trigonal TlMgSbBr₆ (P-31c, trigonal) / MS2 (remark: doubtful: it includes the strain energy of another functional's geometry) / energy relative to the P312 order -0.024 meV/atom